Computed values

We ran r2SCAN meta-GGA on BaZr2O5 in C2/m, No. 12 and found that its density is 5.44 g/cm³, its energy above competing phases is 88 meV/atom and its cohesive energy is 7.02 eV/atom.
We ran r2SCAN meta-GGA on Zr2BAs in R-3m, No. 166 and found that its density is 6.40 g/cm³, its energy above competing phases is 142 meV/atom, its cohesive energy is 6.12 eV/atom and its states at Fermi level is 0.20 per eV per atom.
When Ti3OsIr2Ga3 in P-62m is calculated with r2SCAN meta-GGA, the density is 11.39 g/cm³, the cohesive energy is 5.73 eV/atom and the states at Fermi level is 0.668 per eV per atom.
We ran r2SCAN meta-GGA on Ba2PdO3 in Immm, No. 71 and found that its density is 6.78 g/cm³, its energy above competing phases is -72 meV/atom and its cohesive energy is 4.98 eV/atom.
We ran r2SCAN+rVV10 on CoBr2·2H2O in C2/m, No. 12 and found that its density is 3.53 g/cm³, its energy above competing phases is 3 meV/atom and its cohesive energy is 3.49 eV/atom. When it is measured, the density is 3.388 g/cm³ (single crystal, 298 K, X-ray density, X-ray Weissenberg).
When Ba2ThPoO6 in P21/c is calculated with r2SCAN meta-GGA, the density is 7.65 g/cm³, the energy above competing phases is 10 meV/atom and the cohesive energy is 5.71 eV/atom.
We ran r2SCAN meta-GGA on Ba2Mg in I4/mmm, No. 139 and found that its density is 3.27 g/cm³ and its cohesive energy is 1.97 eV/atom.
We ran r2SCAN+U on Cs2U2O7 in C2/m, No. 12 and found that its density is 6.48 g/cm³ and its energy above competing phases is 0 meV/atom.
We ran r2SCAN meta-GGA on MgSb2O6 in P-31m and found that its density is 5.75 g/cm³, its energy above competing phases is 72 meV/atom and its cohesive energy is 4.53 eV/atom. In the lab, MgSb2O6 (byströmite, P42/mnm) shows a density of 5.99 g/cm³ (calculated from X-ray cell).
When CuC2N3 in Cmcm, No. 63 is calculated with optB86b-vdW, the density is 2.68 g/cm³ and the energy above competing phases is 346 meV/atom.
We ran r2SCAN meta-GGA on Y2Au3Si in Cm and found that its density is 10.71 g/cm³, its energy above competing phases is 21 meV/atom, its cohesive energy is 4.76 eV/atom and its states at Fermi level is 0.34 per eV per atom.
We ran r2SCAN+D4 on NbOBr2 in P2, No. 3 and found that its density is 4.46 g/cm³.
We ran r2SCAN meta-GGA on Na4PdPtO4 in Pmmm, No. 47 and found that its density is 5.63 g/cm³, its energy above competing phases is 1 meV/atom and its cohesive energy is 3.79 eV/atom.
We ran r2SCAN+U on SrCoGe2O6 in R3, No. 146 and found that its density is 5.74 g/cm³.
We ran r2SCAN+U on CaVF6 in R-3 and found that its density is 2.83 g/cm³.
When CsLuCl4 in I41/a, No. 88 is calculated with DFT (PBE), the density is 3.19 g/cm³, the energy above competing phases is 78 meV/atom and the cohesive energy is 3.94 eV/atom.
When PtGeS in P213, No. 198 is calculated with DFT (PBE), the density is 9.49 g/cm³, the energy above competing phases is 14 meV/atom and the cohesive energy is 4.69 eV/atom.
We ran r2SCAN+D4 on P2TeSBr4 in P1, No. 1 and found that its density is 3.29 g/cm³.
When Na2LiPt3 in R-3m, No. 166 is calculated with DFT (PBE), the density is 9.91 g/cm³, the energy above competing phases is -27 meV/atom, the cohesive energy is 3.81 eV/atom and the states at Fermi level is 0.24 per eV per atom.
When Ce2Fe15Ga2 in R-3m, No. 166 is calculated with r2SCAN meta-GGA, the density is 7.76 g/cm³, the energy above competing phases is 134 meV/atom, the cohesive energy is 4.40 eV/atom and the states at Fermi level is 0.77 per eV per atom.
We ran r2SCAN+rVV10 on CsSnCl3 in R3m, No. 160 and found that its density is 3.50 g/cm³ and its cohesive energy is 3.33 eV/atom. Experiment gives CsSnCl3 (monoclinic, P21/c) a density of 3.45 g/cm³ (single crystal, directly measured density).
We ran r2SCAN meta-GGA on ScRh3H2 in R-3m, No. 166 and found that its density is 8.81 g/cm³, its cohesive energy is 4.65 eV/atom and its states at Fermi level is 0.53 per eV per atom.
We ran r2SCAN meta-GGA on CeGdRu6C2 in Fm-3m, No. 225 and found that its density is 10.77 g/cm³, its cohesive energy is 6.33 eV/atom and its states at Fermi level is 0.37 per eV per atom.
When Ag3SI in R3 is calculated with r2SCAN+rVV10, the density is 6.97 g/cm³, the energy above competing phases is 21 meV/atom and the cohesive energy is 2.96 eV/atom. Measurements on Ag3SI (β, Pm-3m) find a density of 6.86 g/cm³ (single crystal, measured density).
We ran r2SCAN meta-GGA on Lu2CI in P63/mmc, No. 194 and found that its density is 9.76 g/cm³, its cohesive energy is 5.26 eV/atom and its states at Fermi level is 0.52 per eV per atom.
When Cs2RbKRu2O8 in P-3m1, No. 164 is calculated with r2SCAN meta-GGA, the density is 4.08 g/cm³, the energy above competing phases is 26 meV/atom and the cohesive energy is 4.18 eV/atom.
We ran r2SCAN+rVV10 on Tl2S in Fd-3m, No. 227 and found that its density is 8.12 g/cm³, its energy above competing phases is 13 meV/atom and its cohesive energy is 3.00 eV/atom. In experiments on Tl2S (R-3), the density is 8460 kg/m³ (298 K) and the cohesive energy is 2.52 eV per atom (heats of formation).
We ran r2SCAN meta-GGA on CsAuHg in I-42m and found that its density is 8.37 g/cm³, its energy above competing phases is 92 meV/atom, its cohesive energy is 1.76 eV/atom and its states at Fermi level is 0.30 per eV per atom.
We ran r2SCAN meta-GGA on IrO3 in R-3c, No. 167 and found that its density is 9.38 g/cm³, its cohesive energy is 4.52 eV/atom and its states at Fermi level is 0.443 per eV per atom.
We ran r2SCAN meta-GGA on CaCoH3 in Pm-3m and found that its density is 3.87 g/cm³ and its cohesive energy is 3.28 eV/atom.
We ran r2SCAN meta-GGA on chalcopyrite CuInSe2 in I-42d and found that its density is 5.68 g/cm³, its energy above competing phases is -35 meV/atom and its cohesive energy is 3.40 eV/atom. Measurements on it find a density of 5.65 g/cm³ (chalcopyrite) and a cohesive energy of 3.239 eV per atom (heat of atomization).
When Li3Mn2ZnAs3 in P3m1, No. 156 is calculated with r2SCAN+rVV10, the density is 4.42 g/cm³ and the cohesive energy is 3.15 eV/atom.